Calculated properties

| compound | space group | functional | result |
|---|---|---|---|
| tetragonal bismuth oxyselenide | I4/mmm | PET-MAD-S 1.6+D3(BJ) (machine-learned potential) | unit cell volume (10 atoms) 182.5 Å³ |
| rhombohedral ScHfN2 | R-3m | PBEsol | volume of the unit cell (hexagonal axes, 12 atoms) 135.0 Å³ |
| hexagonal YbCdPb | P-6m2 | BEEF-vdW | volume of the conventional unit cell (Z = 1) 87.57 Å³ |
| cubic LiSbSe2 | Fd-3m | r2SCAN+rVV10 | unit cell volume (64 atoms) 1466 Å³ |
| tetragonal ZnIn2SnAs4 | I-4 | rev-vdW-DF2 | unit cell volume 437.4 Å³; number of formula units Z 2; volume per atom 27.34 Å³ |
| tetragonal La2Cu | I4/mmm | r2SCAN | conventional cell volume 173.8 Å³; number of formula units Z 2 |
| trigonal YZr2N3 | P-3m1 | HISS | unit cell volume (Z = 1) 75.22 Å³ |
| tetragonal MgCd2As2 | P42/nmc | r2SCAN+rVV10 | volume of the unit cell (Z = 2) 246.7 Å³ |
| rhombohedral CuMnTeSe | R3m | r2SCAN+rVV10 | conventional cell volume (hexagonal axes) 294.7 Å³; number of formula units Z 3 |
| orthorhombic elemental selenium | C2221 | r2SCAN+rVV10 | unit-cell volume 233.7 Å³; number of atoms in the cell 8 |
| LiPd2Si | Fm-3m | r2SCAN | cell volume 205.8 Å³; number of formula units Z 4 |
| trigonal CuMgMnPtSe4 | P-3m1 | r2SCAN+rVV10 | unit cell volume (32 atoms) 621.8 Å³ |
| rhombohedral Li3SrMnN3 | R-3 | r2SCAN | unit cell volume (hexagonal axes) 557.3 Å³; number of formula units Z 6 |
| ε-TiH2 | I4/mmm | PET-OMAD-S (machine-learned potential) | conventional cell volume 41.70 Å³; number of atoms in the cell 6 |
| GeH3Br | Cmc21 | r2SCAN+D3(BJ) | cell volume (Z = 4) 346.5 Å³; volume per atom 17.33 Å³ |
| GeSi3O8 | P-4 | SevenNet-0 (machine-learned potential) | unit cell volume 190.2 Å³; number of formula units Z 1 |